DFT results

Calculations on Ra₂CoB₆O₁₂ [R3̄] with r2SCAN+U yield a unit cell volume (hexagonal axes, Z = 3) of 752.8 Å³.
Calculations on VCr2C2 [Cmcm] with DFT (r2SCAN) yield a unit cell volume (20 atoms) of 192.4 Å³.
With r2SCAN+rVV10, we obtain for AlNbO4 [Cmcm] a unit cell volume (48 atoms) of 573.1 Å³ and a volume per atom of 11.94 Å³.
With PET-OMat-S (machine-learned potential), we obtain for CsCl-type CuZr a unit cell volume of 34.80 Å³ and a number of formula units Z of 1.
With r2SCAN+rVV10, we obtain for W₂Fe₂GaSb [I4̄2d] a unit cell volume (24 atoms) of 372.2 Å³ and a volume per atom of 15.51 Å³.
With r2SCAN+D3(BJ), we obtain for C₁₄H₂₀CuF₁₂N₂O₂ [P2/c] a unit cell volume (102 atoms) of 972.6 Å³.
Calculations on ZrO(SeO3) [P212121] with r2SCAN+D4 yield a unit cell volume (24 atoms) of 359.3 Å³.
With hybrid DFT (HSE06), we obtain for HfIn₂ [P4/mmm] a unit cell volume of 71.05 Å³ and a number of atoms in the cell of 3.